[r2SCAN+rVV10] BaMg2P2(10-11) with an Ag(110) overlayer, fit 3 (remark: this method failed a lab check: work of separation): ideal work of separation (W_sep) = 1.27 J/m2
[r2SCAN+rVV10] I4/mmm Ba4As2O(110) on P21/c CaTiSiO5(100): ideal work of separation (W_sep) = 0.448 J/m2, d_min (film–substrate) = 2.72 Å
[r2SCAN+rVV10] K2PdCl4(111) with a NaF(100) overlayer, fit 2: ideal work of separation (W_sep) = 0.139 J/m2, d_min (film–substrate) = 2.59 Å, interface dipole = -0.809 eV
[r2SCAN+rVV10] Pm-3m KMgF3(100) on Fd-3m C(100): ideal work of separation (W_sep) = 0.642 J/m2, d_min (film–substrate) = 2.37 Å
[r2SCAN+rVV10] Zr2Si(101) with a Cu3Au(100) overlayer: ideal work of separation (W_sep) = 3.52 J/m2, d_min (film–substrate) = 2.31 Å, work function of Cu3Au minus that of Zr2Si = 1.22 eV
[r2SCAN+rVV10] RbTmO2(0001) with an Y2GeO5(20-1) overlayer: ideal work of separation (W_sep) = 0.180 J/m2, d_min (film–substrate) = 3.10 Å, interface dipole = 0.758 eV
[r2SCAN+rVV10] BN(0001) (layered boron nitride type) with a Cd(0001) overlayer (remark: this method failed its lab check): separation work = 0.37 J/m2, work of adhesion W_ad (at most 2γ_metal) = 0.37 J/m2, equilibrium contact angle = 101 deg
[r2SCAN+rVV10] RbO(001) with a LaYO3(100) overlayer: ideal work of separation (W_sep) = 0.259 J/m2, d_min (film–substrate) = 2.95 Å, interface dipole = 1.05 eV
[r2SCAN+rVV10] Cu2S(100) with a PtSb(10-10) overlayer (remark: this method failed a lab check: work of separation): ideal work of separation (W_sep) = 0.762 J/m2
[r2SCAN+rVV10] As2Te3(100) with a tetragonal BaTiO3(100) overlayer: ideal work of separation (W_sep) = 0.31 J/m2, d_min (film–substrate) = 2.87 Å, interface dipole = 0.51 eV
[r2SCAN+rVV10] GaAsO4(01-12) with a BaGeF6(01-12) overlayer: ideal work of separation (W_sep) = 0.681 J/m2, d_min (film–substrate) = 1.87 Å, interface dipole = -1.44 eV
[r2SCAN+rVV10] NdOCl(001) with an AuSn4(010) overlayer (remark: this method failed a lab check: work of separation): ideal work of separation (W_sep) = 0.28 J/m2
[r2SCAN+rVV10] Cmc21 Si2N2O(010) on P41212 TeO2(101): ideal work of separation (W_sep) = 1.70 J/m2, d_min (film–substrate) = 1.59 Å, interface dipole = 0.0693 eV
[r2SCAN+rVV10] P-3m1 SrMg2Bi2(0001) on Pnma SrHfO3(010): ideal work of separation (W_sep) = 1.26 J/m2, d_min (film–substrate) = 2.04 Å, interface dipole = 1.26 eV
[r2SCAN+rVV10] ZnGeP2(110) with a RuO2(100) overlayer (remark: this method failed a lab check: work of separation): ideal work of separation (W_sep) = 1.62 J/m2
[r2SCAN+rVV10] CdZnTe2(100) [zincblende (110)] with a Sr2B2O5(001) overlayer: ideal work of separation (W_sep) = 0.42 J/m2, d_min (film–substrate) = 2.29 Å, interface dipole = -1.22 eV
[r2SCAN+rVV10] P4/mmm TaRu(101) on P4/mmm TiAlN2(001) [rock salt (100)]: ideal work of separation (W_sep) = 3.61 J/m2, d_min (film–substrate) = 2.33 Å, work function of TaRu minus that of TiAlN2 = 3.15 eV
[r2SCAN+rVV10] GaP(110) with a Ge(110) overlayer: ideal work of adhesion = 2.29 J/m2, closest approach of atoms across the junction = 2.35 Å
[r2SCAN+rVV10] Fdd2 PtF4(010) on P63/mmc InSe(0001): ideal work of separation (W_sep) = 0.433 J/m2, d_min (film–substrate) = 2.65 Å
[r2SCAN+rVV10] Fd-3m ZrMo2(110) on Pnma Ca2Ge(011) (remark: this method failed a lab check: work of separation): ideal work of separation (W_sep) = 2.16 J/m2
[r2SCAN+rVV10] ZnO(11-20) with a CaI2(0001) overlayer: ideal work of separation (W_sep) = 0.32 J/m2, d_min (film–substrate) = 3.02 Å, interface dipole = -0.71 eV
[r2SCAN+rVV10] 4H SiC(10-10) with a BP(100) overlayer, fit 3: ideal work of separation (W_sep) = 3.39 J/m2, d_min (film–substrate) = 1.76 Å, interface dipole = -0.0729 eV
[r2SCAN+rVV10] BaSnO3(100) with a CaSe(100) overlayer: ideal work of separation (W_sep) = 1.83 J/m2, d_min (film–substrate) = 2.59 Å, interface dipole = 0.525 eV
[r2SCAN+rVV10] PrOCl(001) with an InGaP2(001) [zincblende (100)] overlayer: ideal work of separation (W_sep) = 0.61 J/m2, d_min (film–substrate) = 2.70 Å, interface dipole = 0.12 eV
[r2SCAN+rVV10] CuInS2(110) with a HfW2(110) overlayer (remark: this method failed a lab check: work of separation): ideal work of separation (W_sep) = 3.28 J/m2
[r2SCAN+rVV10] TaON(11-1) with a ScPdSb(100) overlayer: ideal work of separation (W_sep) = 1.35 J/m2, d_min (film–substrate) = 2.06 Å, interface dipole = -0.341 eV
[r2SCAN+rVV10] IrGe4(10-10) with a Li(110) overlayer: ideal work of separation (W_sep) = 2.20 J/m2, d_min (film–substrate) = 2.42 Å, work function of Li minus that of IrGe4 = -1.39 eV
[r2SCAN+rVV10] Fd-3m LaNi2(110) on P63/mcm Ti5Si3(10-10): ideal work of separation (W_sep) = 3.87 J/m2, d_min (film–substrate) = 2.21 Å, work function of LaNi2 minus that of Ti5Si3 = -1.20 eV
[r2SCAN+rVV10] R-3c Ga2O3(01-12) on Cmc21 K2S3(010): ideal work of separation (W_sep) = 0.901 J/m2, d_min (film–substrate) = 2.47 Å, interface dipole = 2.59 eV
[r2SCAN+rVV10] SrZn2P2(0001) with an Ir(111) overlayer (remark: this method failed a lab check: work of separation): ideal work of separation (W_sep) = 2.10 J/m2
[r2SCAN+rVV10] TiS3(10-1) with a NbFeSb(110) overlayer, fit 2: ideal work of separation (W_sep) = 2.08 J/m2, d_min (film–substrate) = 2.12 Å, interface dipole = -0.728 eV
[r2SCAN+rVV10] Si(110) with a ScNiSb(110) overlayer, fit 2: ideal work of separation (W_sep) = 2.25 J/m2, d_min (film–substrate) = 2.35 Å, interface dipole = -1.14 eV